First-principles data

Pb2VO(SeO3)3 in P21/c, No. 14 | hybrid DFT (HSE06) | theoretical band gap: 3.57 eV
MgZn3S4 in P-43m, No. 215, negative charge carriers (e⁻) | HSE06+SOC | Seebeck coefficient at 300 K (doping 1e+18 per cm³): -298 μV/K | Seebeck coefficient at 300 K (doping 1e+19 per cm³): -124 μV/K | Seebeck coefficient at 300 K (doping 1e+20 per cm³): -32 μV/K
HgZnTe2 in Pna21, No. 33 | r²SCAN+rVV10 | mean electron mass: 0.06 electron masses
RbHo2Cu3S5 in Cmcm, No. 63 | DFT (r2SCAN) | elastic constant (C44): 26.2 GPa | elastic constant (C55): 31.8 GPa | elastic constant (C66): 37.5 GPa
Fm-3m LiBr(110) on I-42d CuInS2(110) | r²SCAN+rVV10 | work of separation: 0.692 J/m² | shortest distance across: 2.49 Å | interface dipole: -0.681 eV
Hf2VPd2Ni2As4 in Pm, No. 6, Zn_Pd defect (10-fold site), 1 out of 6 | DFT-PBEsol | substitution energy: 1.40 eV
Ag2HgGeSe2Te2 in Fmm2, No. 42, -3% [100] uniaxial strain | PET-MAD-S 1.6 (machine-learned potential) | lowest optical phonon at the zone centre (negative if imaginary): 18.92 cm⁻¹
Y3Mg2In4 in C2/m, No. 12 | DFT (r2SCAN) | elastic constant (C44): 46.8 GPa | elastic constant (C55): 31.5 GPa | elastic constant (C66): 47.0 GPa | elastic constant (C15): -5.8 GPa | elastic constant (C25): 3.4 GPa | elastic constant (C35): -13.5 GPa